BaLi3 (Pmmm) was studied in MS-PBEl, where its volume of the conventional unit cell (4 atoms) equals 129.0 Å³. tetragonal Ag₃Ba₂Bi₄Ca (P-4m2) was studied in r2SCAN+rVV10, where its unit cell volume equals 306.4 Å³ and its number of formula units Z equals 1. orthorhombic MoOS₃W (Amm2) was studied in PBEsol, where its unit cell volume equals 191.4 Å³ and its number of atoms in the cell equals 12. Within PBE, orthorhombic CNNb₂ (Imm2) is found to have a cell volume V (Z = 2) of 89.82 Å³.